Computed values

r2SCAN+rVV10 gives cubic ThN(100) on top of orthorhombic SrSnO3(010) a smallest cross-interface atomic separation of 2.09 Å and an interfacial dipole of -0.714 eV.

HSE06 predicts that Li7Ni5O12 in No. 5 has a theoretical band-gap energy of 1.96 eV.

r²SCAN predicts that tetragonal pentamolybdenum trisilicide in No. 140 has a lowest E_f (antisite pair) of 2.45 eV.

r²SCAN predicts that LaNiZnSn2 in No. 129 has an electron–phonon mass-enhancement parameter λ of 0.33, a relative contribution of the three lowest phonon branches to λ of 27 %, a critical temperature for superconductivity of 0.00 K, an anisotropic superconducting transition temperature of 0.00 K, a γ (with electron-phonon mass enhancement) of 5.7 mJ/(K² mol of formula units) and a DOS at EF summed over both spin channels of 0.36 per eV per atom.

mBEEF gives the W2NiP3(100) surface in No. 12 (thickness t = 18.2 Å) a density of states N(E) averaged over approximately EF ± 0.2 eV of 0.469 states/eV per atom.

r2SCAN+U predicts that FeNbO4 in C2/m has a hydrostatic pressure coefficient of the energy gap of -3.0 meV/GPa, a theoretical dE_g/d ln V of 0.53 eV, a theoretical aV (lowest direct gap) of -0.11 eV, a logarithmic volume derivative of the magnetic moment of 0.09 and a bulk modulus under hydrostatic loading of 177 GPa.

r²SCAN gives Y5NbRu6 in Immm a G of 58.5 GPa, an E of 153 GPa, a Poisson ratio (ν) of 0.31, a density of 8.40 g/cm^3, a bulk modulus under hydrostatic loading of 134 GPa and a universal elastic anisotropy (AU) of 0.43.

r²SCAN gives MoRhIr2 in No. 40 an interband ε2 at 0.5 eV of 72, an interband ε2 at 0.75 eV of 65, an interband ε2 at 1 eV of 47, an interband ε2 at 1.25 eV of 42, an interband ε2 at 1.5 eV of 40 and an interband ε2 at 2 eV of 47.

r2SCAN+rVV10 gives Rb2(O2)Br2 in No. 164 a magnitude of the Br quadrupole coupling constant of 2.55 MHz, a maximum bromine nuclear quadrupole resonance (NQR) frequency of 1.28 MHz, a Vzz at the O nucleus of 14.7 ×10²¹ V/m², an EFG asymmetry (O) of 0.00, a magnitude of the O quadrupole coupling constant of 9.08 MHz and a maximum oxygen nuclear quadrupole resonance (NQR) frequency of 2.72 MHz.

r2SCAN+rVV10 gives melt-quenched amorphous Si17.8La13.9Zr3.9O64.3 (remark: a learned potential made the glass; this method failed its lab check; its conductivities tend to be low) a harmonic (Allen-Feldman) thermal conductivity at 600 K of 0.735 W m⁻¹ K⁻¹.

r2SCAN+U gives MgNi2WO6 in R3 a magnetic moment of 0.00 Bohr magnetons per atom.

HSE06 predicts that an oxygen–vacancy defect pair (O_N–V_N) in β-silicon nitride in No. 176 has a pair binding energy (Fermi energy at the valence band edge, isolated defects minus complex) of -1.42 eV and a pair binding energy (Fermi energy at mid-gap, isolated defects minus complex) of 1.42 eV.